{"formula": "PdAu2Zn2", "sg": "R-3m", "xc": "PET-OMat-S (machine-learned potential)", "lowest optical phonon frequency at Γ (imaginary shown as negative) [1/cm]": 86.08}